r2SCAN meta-GGA predicts that Cr3FeZr2 (C2/m) has a Curie point temperature of 1180 K, a mean-field ordering temperature of 2040 K and an energy width of the spin-wave spectrum of 656 meV.

HSE06 hybrid DFT predicts that Cl3MnO (P42/mnm) has a computed energy band gap of 0.6 eV.

r2SCAN meta-GGA predicts that Ca2GaZn (P4/mmm) has a bare plasma frequency ω_pl of 5.52 eV, a Fermi-surface rms average of v_F of 7.39 ×10⁵ m/s, a ρ_0λ product of 12.8 ×10⁻¹⁶ Ω m², a lowest plasma frequency ω_p of 4.86 eV, a maximum plasma energy ħω_p of 5.83 eV and an electrical resistivity times electron mean free path (ρ·λ) for transport along the best axis of 11.6 ×10⁻¹⁶ Ω m².

r2SCAN meta-GGA predicts that a selenium-for-tellurium substitution (6-fold site) in AgBaBiTe3 (P21/m) (doped with 4.17% selenium) has a computed largest E_g near the Fermi energy of 1.031 eV and a computed gap between the highest occupied and lowest unoccupied levels of 1.031 eV.

r2SCAN + spin-orbit coupling predicts that MnTi2Te6 (P-3m1) has a MCA constant of 1.51 MJ/m³, a magneto-crystalline anisotropy energy E_MCA of 2.3 meV per magnetic atom and a spin magnetization μ₀M of 0.15 T.

r2SCAN meta-GGA gives BaCuMg3 (Pm-3m) a Mg–Cu nearest-neighbor distance of 2.56 Å and a Ba–Mg nearest-neighbor distance of 3.63 Å.

r2SCAN+U predicts that Sr2PuRuO6 (P21/c) has an electric field gradient V_zz at Sr of -4.63 ×10²¹ V/m², a quadrupole asymmetry parameter for strontium of 0.25, a magnitude of the Sr quadrupole coupling constant of 34.1 MHz, a highest ν_NQR(Sr) of 5.66 MHz, an electric field gradient V_zz at Ru of 13.5 ×10²¹ V/m² and a quadrupole asymmetry parameter for ruthenium of 0.20.

r2SCAN+rVV10 gives HgInPSe (R3m) (300 K) a lattice thermal conductivity along the a axis of 2.2 W/mK, a b-direction phonon thermal conductivity k_ph of 2.2 W/mK and a κ_L along c of 1.1 W/mK.

r2SCAN meta-GGA gives AgF8IrNa2 (P2/m) a hole eff. mass (a direction) of 30 m_e.

r2SCAN meta-GGA gives Sc6CN2S3 (C2/m) a reflectivity at 450 nm of 30 %, a reflectivity at 550 nm of 25 %, a reflectivity at 633 nm of 18 % and a reflectivity at 650 nm of 17 %.

r2SCAN+rVV10 predicts that C2221 BaNb2O6(021) on P-4m2 AlInP2(100) [zincblende (110)] has a separation work of 1.00 J/m^2, a shortest interatomic distance across the interface of 1.82 Å and an interfacial dipole shift of -2.62 eV.

r2SCAN+rVV10 gives Bi8La4Ni3 (P-4m2) a La 5d partial density of states at the Fermi level per eV per La atom of 0.52, a La 4f partial density of states at the Fermi level per eV per La atom of 0.11, a Ni 3d partial density of states at the Fermi level per eV per Ni atom of 0.93, a Bi 6s partial density of states at the Fermi level per eV per Bi atom of 0.022 and a Bi 6p partial density of states at the Fermi level per eV per Bi atom of 0.44.

PBEsol + spin-orbit coupling gives B2IrLa2N2Rh (P-4m2) an electrical resistivity along the a axis at 300 K of 22 μΩ-cm and a c-axis resistivity at 300 K of 24 μΩ-cm.

r2SCAN meta-GGA gives Ba3Ge4In4 (Immm) a L* of 79, a CIE 1976 a* coordinate of 2, a yellowness (b*) of -2 and a C*_ab of 3.

r2SCAN0 gives Ge3O8Sr2 (C2/m) (remark: without LO-TO splitting) a highest-frequency Γ mode without LO–TO splitting of 750 cm-1.

r2SCAN meta-GGA predicts that IrLa2PtZn4 (Amm2) has an avg. Im ε_inter for λ from 800 to 2500 nm of 30.

r2SCAN meta-GGA predicts that InPd2Sr (R-3m) has an unscreened free-electron (Drude) plasma energy of 6.14 eV, a minimum Drude plasma frequency over polarization directions of 4.02 eV, a lowest plasmon energy ħω_pl of 9.87 eV, a Q_LSP (−ε′/ε″) at 633 nm of 0.49 and a solar absorptance at zero transmittance of 35 %.

PET-OMat-S (machine-learned potential) gives Al2Co3Ni (P4/mmm) a bulk elastic modulus of 174 GPa.

DFT (PBEsol) gives Ag2BeSnTe4 (I-42m) an enthalpy of formation of -0.1 eV/atom.

r2SCAN0 gives F6PbRb2 (P-3m1) a computed energy band gap of 7.2 eV.

r2SCAN meta-GGA predicts that Co3CrZr2 (R-3m) has a Curie point temperature of 528 K, a mean-field ordering temperature of 757 K, a T_CW of 751 K and an energy width of the spin-wave spectrum of 513 meV.

r2SCAN with HSE06 band edges predicts that a carbon-for-phosphorus substitution in Cu2P7 (C2/m) (8j, frac. coords. 0.12 0.34 0.17) has a (0/-) CTL above the VBM of 0.04 eV and a (0/-) CTL below the CBM of 1.24 eV.

r2SCAN + spin-orbit coupling gives p-type carriers in BiFS (Pnma) a thermopower at 600 K for a doping level of 1e+18 cm⁻³ of 769 uV/K, a thermopower at 600 K for a doping level of 1e+19 cm⁻³ of 571 uV/K, a thermopower at 600 K for a doping level of 1e+20 cm⁻³ of 373 uV/K and a thermopower at 600 K for a doping level of 1e+21 cm⁻³ of 182 uV/K.

TASK gives an iodine-for-selenium substitution (site 6 of 6) in Se6SnTaTi (P3m1) (substituted fraction x = 1/24) a mean density of states in a window of roughly ±0.4 eV centred on E_F of 0.265 states/eV per atom.

r2SCAN with HSE06 band edges gives Nb2Se/CdS (0001) (remark: this method failed its lab check) a barrier height Φ_Bn of -0.21 eV and a barrier height Φ_Bp of 2.38 eV.

r2SCAN meta-GGA gives Ni2P3Ti4 (Amm2) a mean atomic volume of 13 A^3/atom.

r2SCAN meta-GGA predicts that a random mixed crystal of (Y0.875Gd0.125)2O3 (Ia-3) has an enthalpy of formation of -3.9 eV/atom.

r2SCAN meta-GGA gives Ba4Bi2S (I4/mmm) (P = 1.5 GPa) a computed energy band gap of 0.9 eV.

r2SCAN meta-GGA gives AlLa2Si3Zn4 (P-4m2) a mean atomic volume of 19 A^3/atom.

r2SCAN meta-GGA gives B3Mn8Si2 (Pmmn) a net magnetic moment μ of 0.0 μB per atom.

r2SCAN meta-GGA gives Cu2O6PtSc3 (P-3m1) an enthalpy of formation of -2.5 eV/atom.

r2SCAN meta-GGA gives the calcium-ferrite-type CaGa2O4(101) surface a surface energy of 1.4 J/m^2.